At the GGA-PBEsol level, ScInCdSe₃ (space group Cmcm, No. 63) (fixed ScInZnSe₃ cell) (remark: doubtful) shows a ⟨ε∞⟩ of 13.21 and a long-wavelength index of refraction (isotropic average) of 3.635.
At the r2SCAN meta-GGA level, the Al 2p core level of Ca6Al7O16 (space group I-43d) (reference: aluminium, in space group 225) shows an electron binding energy with the Fermi level taken as zero of 75.02 eV, a XPS chemical shift of 2.32 eV, an initial-state BE shift of 0.53 eV and a BE shift due to core-hole screening of 1.79 eV.
According to r2SCAN+rVV10 shifted to the HSE06 gap, Cs₂NbCl₄F₂ (space group C2/m, No. 12) has a calculated absorption threshold measured from the band-gap energy of 0.63 eV, a photon energy hν at the 10 per micron onset of direct absorption of 3.24 eV, a direct optical absorption coefficient α at λ = 589 nm of 0.00 per μm and an ideal solar cell efficiency for a 0.5 μm thick absorber with direct absorption only of 1.2 %.
According to r2SCAN meta-GGA, Hf₆NiGa₂ (space group P6̄2m, No. 189) has a density of states N(E) averaged over approximately EF ± 0.2 eV of 0.933 states/eV per atom.
According to r2SCAN meta-GGA, Nb₂MoRu (space group P4/mmm, No. 123) has a ΔHf of -0.27 eV/atom.
At the r2SCAN+U level, a (100) slab of Ba₃Fe₂Ge₄O₁₄ (space group C2, No. 5) (terminated by half a plane of BaFe₂ over 2 O) shows a local moment on the iron atoms nearest the surface of 3.45 Bohr magnetons.
According to r2SCAN meta-GGA, Hf2MnCo2Al5 (space group P4/mbm) has a magnetization M of 0.00 μ_B/atom.
According to r2SCAN+rVV10, BaAg₂SnSe₂S₂ (space group C2, No. 5) has a ΔHf of -0.89 eV/atom.
According to r2SCAN with HSE06's shift, In₀.₅Zn₀.₅O₁.₂₅ glass (remark: a learned potential made the glass) has a refractive index at 633 nm of 2.156.
According to r2SCAN with spin–orbit coupling, Li₂HgZrF₈ (space group I4̄, No. 82) has a valence-band spin splitting of 76 meV and a spin splitting ΔCB of 0.00 meV.
At the PBE0 level, Mo3Sb7 (space group Im-3m) shows a lattice parameter a of 9.541 Å. Measurements on it find a = 9.591 Å (Ir3Ge7 type).
At the r2SCAN meta-GGA level, Li₂UMo₂O₁₀ (space group P1̄, No. 2) shows an upper limit of the phonon spectrum of 965 cm⁻¹, a frequency of the uppermost LO branch as q → 0 of 955 cm⁻¹, a mean phonon frequency of 370 cm⁻¹, a Debye characteristic temperature from the first moment of the phonon spectrum of 710 K, a widest phononic band gap of 266 cm⁻¹ and a ZPE of 68.8 meV per atom.
According to r2SCAN meta-GGA, Y₄Pt₃Zn (space group Pmm2, No. 25) has a Drude plasma frequency of 3.59 eV, a Fermi velocity vF (rms) of 4.48 ×10⁵ m/s, a ρλ of 18.6 ×10⁻¹⁶ Ω m², a smallest intraband plasma frequency of 2.38 eV, a largest principal value of ωp of 4.11 eV and a resistivity × MFP along the best axis of 13.7 ×10⁻¹⁶ Ω m².
According to r2SCAN meta-GGA, Ti3AuAl2 (space group P4/mmm) has a Re(ε) at 633 nm of 0.98 and an imaginary relative permittivity (2nk) at 633 nm of 18.
At the r2SCAN meta-GGA level, SrFeIrP₂ (space group I4̄m2, No. 119) shows a worst-axis resistivity scaling figure of merit ρ0 × λ of 27.8 ×10⁻¹⁶ Ω m².
At the r2SCAN meta-GGA level, the LaSn₃/GaSb(001) metal-semiconductor junction shows an interfacial energy σ of 0.02 J/m^2.